We ran DFT (r2SCAN) on rhombohedral Pb₄ScTa₃O₁₃ [R3m, #160] and found that its E(VB) − E(VB−1) is 0.00 eV. We ran r2SCAN+rVV10 on V(110) on LaScO3(001) (orthorhombic perovskite structure) (remark: this method failed a lab check: a work of adhesion's change between two substrates) and found that its interfacial cleavage energy is 2.52 J/m², its work of adhesion W_ad (at most 2γ_metal) is 2.52 J/m² and its contact angle is 98 °. We ran r2SCAN+rVV10 on orthorhombic C₂N₂S [Cmce, #64] and found that its calculated bandgap is 4.0 eV. We ran r2SCAN+rVV10 on triclinic AgTe₂Se₄ [P1̄, #2] and found that its ω_p is 2.94 eV, its RMS Fermi velocity is 4.86 ×10⁵ m/s, its figure of merit ρ_0λ is 30.3 ×10⁻¹⁶ Ω m², its minimum unscreened plasma frequency is 2.41 eV, its maximum plasma frequency is 3.42 eV and its resistivity–mean free path product along the best axis is 22.3 ×10⁻¹⁶ Ω m². We ran hybrid DFT (HSE06) on monoclinic CaH₄S₂Br₂ [C2/m, #12] and found that its crystallographic density D_x is 2.103 g/cm3, its average nearest-neighbor distance is 1.806 Å, its length of lattice vector a is 8.713 Å, its unit-cell edge length b is 11.73 Å, its c lattice constant is 4.195 Å and its lattice angle β of the conventional cell is 99.28 °. When tetragonal CoNi₅ [P4/mmm, #123] is calculated with HSE03, the average volume per atom is 11 A^3/atom. When cubic CaLaAgSn [F4̄3m, #216] is calculated with DFT (r2SCAN), the G is 25.8 GPa, the elastic modulus (E) is 66.2 GPa, the Poisson coefficient is 0.28, the crystallographic density D_x is 5.97 g/cm3, the hydrostatic bulk modulus is 50.8 GPa and the universal anisotropy index A^U is 0.08. When hole-type charge carriers in tetragonal AgAuGa₂Te₄ [I4̄, #82] is calculated with HSE06 + SOC, the thermopower S with 1e+18 carriers/cm³ at 300 K is 349 μV/K, the thermopower S with 1e+19 carriers/cm³ at 300 K is 189 μV/K, the thermopower S with 1e+20 carriers/cm³ at 300 K is 81 μV/K and the thermopower S with 1e+21 carriers/cm³ at 300 K is 28 μV/K. We ran r2SCAN+rVV10 on monoclinic Na₂PbHfTe₄ [P2/m, #10] and found that its calculated bandgap is 0.4 eV. We ran DFT (r2SCAN) on orthorhombic NbSb [Cmcm, #63] and found that its volume-normalised absorption cross-section of a small spherical particle in water over 400–700 nm is 12 μm²/μm³ and its volume-normalised absorption cross-section of a small spherical particle in water over 700–1350 nm is 4.6 μm²/μm³. We ran DFT (r2SCAN) on tetragonal Cr₃RuRh₂ [P4/mmm, #123] and found that its crystallographic density D_x is 9.48 g/cm3. When Ti3Ni4P4 [Pm] is calculated with DFT (r2SCAN), the 3d-projected local density of states at the Fermi level per eV per titanium atom is 0.47, the 3d-projected local density of states at the Fermi level per eV per nickel atom is 0.20 and the 3p-projected local density of states at the Fermi level per eV per phosphorus atom is 0.064.